{"formula": "AuAgIn6", "sg": "R-3m, rhombohedral", "xc": "PET-OMAD-S (machine-learned potential)", "cell volume V (hexagonal axes) [Å³]": 551.7, "number of formula units Z": 3}
{"formula": "KNbSe3", "sg": "Cmc21, orthorhombic", "xc": "DFT-HSE06", "cell volume V (Z = 4) [Å³]": 576.8}
{"formula": "HgPb3Se3Te", "sg": "R3m, rhombohedral", "xc": "DFT-r2SCAN", "cell volume V (hexagonal axes, Z = 3) [Å³]": 776.7, "volume per atom [Å³]": 32.36}
{"formula": "SrCaPd2In4Si2", "sg": "C2, monoclinic", "xc": "DFT-PBEsol", "cell volume V [Å³]": 433.2, "number of formula units Z": 2, "volume per atom [Å³]": 21.66}
{"formula": "Ta2Mo2C3", "sg": "R-3m, rhombohedral", "xc": "DFT-r2SCAN", "cell volume V (hexagonal axes) [Å³]": 246.3, "number of formula units Z": 3}
{"formula": "NiIr2O6", "sg": "P42/mnm", "xc": "r2SCAN+U", "cell volume V (18 atoms) [Å³]": 186.7}
{"formula": "ScInGaN3", "sg": "P3m1", "xc": "DFT-PBEsol", "cell volume V [Å³]": 66.39, "number of formula units Z": 1, "volume per atom [Å³]": 11.06}
{"formula": "CuSbSe", "sg": "Pmn21, orthorhombic", "xc": "DFT-r2SCAN", "cell volume V [Å³]": 128.2, "number of atoms in the cell": 6}
{"formula": "Bi6IrO12", "sg": "R-3, rhombohedral", "xc": "DFT-r2SCAN", "cell volume V (hexagonal axes, Z = 3) [Å³]": 864.7}
{"formula": "rocksalt cadmium oxide", "xc": "DFT-PBE", "cell volume V (Z = 4) [Å³]": 109.4}
{"formula": "Mg(IO3)(IO4)", "sg": "Pmn21, orthorhombic", "xc": "DFT-r2SCAN", "cell volume V (20 atoms) [Å³]": 293.4}
{"formula": "Cd2ZnSe3", "sg": "P3m1, trigonal", "xc": "PBE+D3", "cell volume V [Å³]": 159.3, "number of atoms in the cell": 6, "volume per atom [Å³]": 26.54}
{"formula": "fenaksite (KNaFeSi4O10)", "xc": "r2SCAN+U", "cell volume V [Å³]": 468.2, "number of formula units Z": 2}
{"formula": "NbNi6In", "sg": "P4/mmm, tetragonal", "xc": "DFT-PBEsol", "cell volume V (Z = 1) [Å³]": 97.23}
{"formula": "NaLuTi2O6", "sg": "Pmc21, orthorhombic", "xc": "DFT-r2SCAN", "cell volume V (20 atoms) [Å³]": 217.2}
{"formula": "Ti2RhCu", "sg": "P4mm, tetragonal", "xc": "DFT-PBEsol", "cell volume V [Å³]": 56.71, "number of formula units Z": 1}
{"formula": "tungsten disulfide (WS2)", "sg": "P63/mmc, hexagonal", "xc": "PBE+D3(BJ)", "cell volume V (Z = 2) [Å³]": 104.5}
{"formula": "rock-salt HfC", "sg": "Fm-3m", "xc": "DFT-PBE", "cell volume V (Z = 4) [Å³]": 100.6}
{"formula": "In2AlAsSb2", "sg": "P3m1", "xc": "DFT-PBE", "cell volume V [Å³]": 190.8, "number of atoms in the cell": 6}
{"formula": "CoPt", "sg": "C2/m", "xc": "DFT-PBEsol", "cell volume V (Z = 4) [Å³]": 103.3, "volume per atom [Å³]": 12.92}
{"formula": "Pd2Te", "sg": "Pnma, orthorhombic", "xc": "DFT-r2SCAN", "cell volume V (Z = 8) [Å³]": 444.0}
{"formula": "silver aluminum sulfide (AgAlS2)", "sg": "P42/m, tetragonal", "xc": "r2SCAN0", "cell volume V (Z = 2) [Å³]": 225.2, "volume per atom [Å³]": 28.15}
{"formula": "KCaBr5", "sg": "Pnma, orthorhombic", "xc": "HSEsol", "cell volume V [Å³]": 1062, "number of formula units Z": 4}
{"formula": "Na3WN3", "sg": "Cc, monoclinic", "xc": "DFT-HSE06", "cell volume V (Z = 8) [Å³]": 856.2}
{"formula": "InAlSnO4", "sg": "C2/m, monoclinic", "xc": "r2SCAN+rVV10", "cell volume V [Å³]": 1896, "number of formula units Z": 20}
{"formula": "Ca3Mg2Al", "sg": "P4/mmm, tetragonal", "xc": "r2SCAN+SOC", "cell volume V (6 atoms) [Å³]": 175.4, "volume per atom [Å³]": 29.23}
{"formula": "TaSiC2", "sg": "R3m", "xc": "MACE-MPA-0 (machine-learned potential)", "cell volume V (hexagonal axes, Z = 3) [Å³]": 148.2}
{"formula": "Sr2GaTaO6", "sg": "Fm-3m", "xc": "DFT-PBEsol", "cell volume V (40 atoms) [Å³]": 490.7, "volume per atom [Å³]": 12.27}
{"formula": "CaInF6", "sg": "Fm-3m, cubic", "xc": "PET-MAD-S 1.6 (machine-learned potential)", "cell volume V (Z = 4) [Å³]": 639.0}
{"formula": "LiCa2NS", "sg": "P4/mmm", "xc": "PET-OMat-S (machine-learned potential)", "cell volume V (5 atoms) [Å³]": 88.82}
{"formula": "tin(II) iodide (SnI2)", "sg": "C2/m, monoclinic", "xc": "rVV10", "cell volume V [Å³]": 247.7, "number of formula units Z": 2, "volume per atom [Å³]": 41.28}
{"formula": "Mg2ZnWN4", "sg": "Pmn21", "xc": "r2SCAN+rVV10", "cell volume V [Å³]": 200.6, "number of formula units Z": 2}